Calculated properties

Crystal  Symmetry  Theory  Effective hole mass for density of states calculations [m0]  Valence band effective density of states N<sub>v</sub> at room temperature [per cm³]  E(VB) − E(VB−1) [eV]
SnGeS<sub>4</sub>  C2/m, monoclinic  r2SCAN+rVV10  3.3  1.5e+20  0.05
InCl (indium monochloride)  Cmcm, orthorhombic  r2SCAN+rVV10  0.72  1.5e+19  1.95
orthorhombic BaSnF4  Cmcm, no. 63  r2SCAN meta-GGA  4.4  2.3e+20  0.37
AsTe  C2, monoclinic  r2SCAN+rVV10  1.1  2.7e+19  0.26